Calculated properties

Compound	Symmetry	Functional	Remark	Result
zinc beryllium chloride Zn2BeCl6	C2/c, no. 15	r2SCAN+rVV10	-	cell volume 858.6 Å³; number of atoms in the cell 36
Pr2Te4O11	C2/c	rev-vdW-DF2	-	cell volume 1053 Å³; number of atoms in the cell 68
YZnPO	R-3m, no. 166	PET-OMAD-S (machine-learned potential)	-	cell volume (hexagonal axes) 384.0 Å³; number of formula units Z 6; volume per atom 16.00 Å³
magnesium tungsten oxide MgW2O6	P42/mnm, no. 136	r²SCAN	-	cell volume (18 atoms) 195.7 Å³
RbLi5Bi2 intermetallic	P3m1, no. 156	optB88-vdW	-	cell volume 220.9 Å³; number of formula units Z 1
dicopper selenide	Pn-3m, no. 224	PET-OMat-S (machine-learned potential)	-	cell volume (6 atoms) 141.2 Å³
antiperovskite Sr3NSb	-	LDA	-	cell volume (5 atoms) 130.5 Å³
TaW3Co8 intermetallic	P-4m2, no. 115	r²SCAN	-	cell volume 149.6 Å³; number of formula units Z 1
Sn2GeO6	P21/c, no. 14	r2SCAN+rVV10	-	cell volume 589.7 Å³; number of atoms in the cell 54; volume per atom 10.92 Å³
hafnium tin sulfide HfSnS4	P-3m1, no. 164	r2SCAN+D3(BJ)	-	cell volume 136.0 Å³; number of formula units Z 1
ScMg2Zn6 intermetallic	P6/mmm, no. 191	r²SCAN	-	cell volume (9 atoms) 150.4 Å³
W4S6TeSe	P1	GFN1-xTB (tight binding)	doubtful: it relaxed to a cell whose proportions differ from the given one's by over 8%	cell volume 210.0 Å³; number of formula units Z 1
calcium aluminum carbide CaAl2C2	P-3m1, no. 164	GGA-PBEsol	-	cell volume (Z = 1) 64.06 Å³
CaLa2Se4	Fd-3m	r2SCAN+rVV10	-	cell volume 1905 Å³; number of formula units Z 8
vanadous chloride	Pnnm, no. 58	r2SCAN+rVV10	-	cell volume 122.4 Å³; number of formula units Z 2; volume per atom 20.40 Å³
V3Ga	Cmmm	MACE-MPA-0 (machine-learned potential)	-	cell volume (Z = 2) 109.5 Å³
Hf2GeN4	Imma, no. 74	GGA-PBE	-	cell volume (Z = 4) 351.7 Å³
molybdenum copper zinc nitride Mo6CuZn3N2	R32, no. 155	r²SCAN	-	cell volume (hexagonal axes, Z = 6) 922.3 Å³; volume per atom 12.81 Å³
Ta5Pd intermetallic	Cmmm, no. 65	GGA-PBEsol	-	cell volume 205.2 Å³; number of formula units Z 2
diindium trisulfide	R-3c, no. 167	PET-MAD-S 1.6+D3(BJ) (machine-learned potential)	-	cell volume (hexagonal axes) 658.3 Å³; number of formula units Z 6
PbSn9 intermetallic	C2, no. 5	GGA-PBEsol	-	cell volume (20 atoms) 546.7 Å³
magnesium chromium fluoride MgCrF5	C2/c, no. 15	r2SCAN+U	-	cell volume (Z = 4) 334.0 Å³; volume per atom 11.93 Å³
VRh3	Pm-3m	GGA-PBEsol	-	cell volume 52.96 Å³; number of formula units Z 1; volume per atom 13.24 Å³
Pb3STe2	Cmcm, no. 63	PET-OMat-S (machine-learned potential)	-	cell volume 786.7 Å³; number of atoms in the cell 24